DFT results

We ran r2SCAN on A15 Mo3Pt (Pm-3n) (absolute temperature 600 K) and found that its median free path ℓ of the phonons that carry heat is 11 nm, its median velocity of the phonons responsible for heat conduction is 2.3 km s⁻¹ and its median lifetime of heat-carrying phonons is 4.7 ps. When YScO2(O2) (Cm) (absolute temperature 300 K) is calculated with r2SCAN, the median free path ℓ of the phonons that carry heat is 35 nm, the median velocity of the phonons responsible for heat conduction is 3.9 km s⁻¹ and the median lifetime of heat-carrying phonons is 7.9 ps. We ran r2SCAN on GaAlP2 (P-4m2) (absolute temperature 600 K) and found that its median free path ℓ of the phonons that carry heat is 120 nm, its median velocity of the phonons responsible for heat conduction is 3.5 km s⁻¹ and its median lifetime of heat-carrying phonons is 28 ps. When Zn2SnSe4 (I-4) (absolute temperature 300 K) is calculated with r2SCAN+rVV10, the median free path ℓ of the phonons that carry heat is 71 nm, the median velocity of the phonons responsible for heat conduction is 1.9 km s⁻¹ and the median lifetime of heat-carrying phonons is 35 ps. We ran r2SCAN on Pr2O3 (Ia-3) (at 600 K) and found that its median free path ℓ of the phonons that carry heat is 64 nm, its median velocity of the phonons responsible for heat conduction is 2.7 km s⁻¹ and its median lifetime of heat-carrying phonons is 18 ps. We ran r2SCAN+U on CaNiPt3O8 (R-3m) (absolute temperature 300 K) and found that its median free path ℓ of the phonons that carry heat is 110 nm, its median velocity of the phonons responsible for heat conduction is 3.3 km s⁻¹ and its median lifetime of heat-carrying phonons is 27 ps. We ran r2SCAN+rVV10 on SrAl2Se2S2 (Cccm) (at 600 K) and found that its median free path ℓ of the phonons that carry heat is 11 nm, its median velocity of the phonons responsible for heat conduction is 2.3 km s⁻¹ and its median lifetime of heat-carrying phonons is 4.7 ps. When CuSbAs2 (I-42d) (absolute temperature 300 K) is calculated with r2SCAN+rVV10, the median free path ℓ of the phonons that carry heat is 100 nm, the median velocity of the phonons responsible for heat conduction is 2.1 km s⁻¹ and the median lifetime of heat-carrying phonons is 44 ps. When BaCuFeF7 (Cc) (absolute temperature 300 K) is calculated with r2SCAN+U, the median free path ℓ of the phonons that carry heat is 15 nm, the median velocity of the phonons responsible for heat conduction is 2.3 km s⁻¹ and the median lifetime of heat-carrying phonons is 6.1 ps. We ran r2SCAN+rVV10 on Mo2SeS3 (P3m1) (at 300 K) and found that its median free path ℓ of the phonons that carry heat is 150 nm, its median velocity of the phonons responsible for heat conduction is 3.4 km s⁻¹ and its median lifetime of heat-carrying phonons is 34 ps. We ran r2SCAN+rVV10 on spinel Dy2CdS4 (absolute temperature 300 K) and found that its median free path ℓ of the phonons that carry heat is 130 nm, its median velocity of the phonons responsible for heat conduction is 2.1 km s⁻¹ and its median lifetime of heat-carrying phonons is 73 ps. When BaAu2SnS4 (I222) (absolute temperature 600 K) is calculated with r2SCAN+rVV10, the median free path ℓ of the phonons that carry heat is 7.0 nm, the median velocity of the phonons responsible for heat conduction is 1.3 km s⁻¹ and the median lifetime of heat-carrying phonons is 5.1 ps. When phenacite-type lithium tungsten oxide (absolute temperature 300 K) is calculated with r2SCAN, the median free path ℓ of the phonons that carry heat is 50 nm, the median velocity of the phonons responsible for heat conduction is 1.9 km s⁻¹ and the median lifetime of heat-carrying phonons is 23 ps. We ran r2SCAN+U on Fe2PdO5 (C2/c) (absolute temperature 600 K) and found that its median free path ℓ of the phonons that carry heat is 23 nm, its median velocity of the phonons responsible for heat conduction is 3.4 km s⁻¹ and its median lifetime of heat-carrying phonons is 5.3 ps. When dichromium triselenide (P-31c) (absolute temperature 600 K) is calculated with r2SCAN, the median free path ℓ of the phonons that carry heat is 24 nm, the median velocity of the phonons responsible for heat conduction is 2.4 km s⁻¹ and the median lifetime of heat-carrying phonons is 9.0 ps. When potassium hexafluoroplatinate(IV) (P-3m1) (absolute temperature 300 K) is calculated with r2SCAN, the median free path ℓ of the phonons that carry heat is 5.9 nm, the median velocity of the phonons responsible for heat conduction is 1.7 km s⁻¹ and the median lifetime of heat-carrying phonons is 3.3 ps. When La2O2(SeO4) (C2/c) (absolute temperature 600 K) is calculated with r2SCAN, the median free path ℓ of the phonons that carry heat is 7.9 nm, the median velocity of the phonons responsible for heat conduction is 2.4 km s⁻¹ and the median lifetime of heat-carrying phonons is 2.9 ps. We ran r2SCAN+U on NiAs2O6 (P-31m) (absolute temperature 600 K) and found that its median free path ℓ of the phonons that carry heat is 22 nm, its median velocity of the phonons responsible for heat conduction is 4.0 km s⁻¹ and its median lifetime of heat-carrying phonons is 5.2 ps. We ran r2SCAN+rVV10 on AsP3 (Pm) (absolute temperature 300 K) and found that its median free path ℓ of the phonons that carry heat is 19 nm, its median velocity of the phonons responsible for heat conduction is 2.9 km s⁻¹ and its median lifetime of heat-carrying phonons is 6.3 ps. When Ce3CuGeS7 (P63) (absolute temperature 600 K) is calculated with r2SCAN, the median free path ℓ of the phonons that carry heat is 24 nm, the median velocity of the phonons responsible for heat conduction is 2.4 km s⁻¹ and the median lifetime of heat-carrying phonons is 8.1 ps. When Sr5Sb3F (I4/mcm) (absolute temperature 600 K) is calculated with r2SCAN+rVV10, the median free path ℓ of the phonons that carry heat is 4.2 nm, the median velocity of the phonons responsible for heat conduction is 1.8 km s⁻¹ and the median lifetime of heat-carrying phonons is 2.2 ps. When zinc-blende GaN (F-43m) (at 300 K) is calculated with r2SCAN, the median free path ℓ of the phonons that carry heat is 290 nm, the median velocity of the phonons responsible for heat conduction is 4.0 km s⁻¹ and the median lifetime of heat-carrying phonons is 50 ps. We ran r2SCAN on BiNiIO6 (P-31c) (absolute temperature 600 K) and found that its median free path ℓ of the phonons that carry heat is 9.9 nm, its median velocity of the phonons responsible for heat conduction is 2.2 km s⁻¹ and its median lifetime of heat-carrying phonons is 4.4 ps. We ran r2SCAN on Dy3GaO6 (Cmc21) (absolute temperature 300 K) and found that its median free path ℓ of the phonons that carry heat is 71 nm, its median velocity of the phonons responsible for heat conduction is 2.7 km s⁻¹ and its median lifetime of heat-carrying phonons is 21 ps.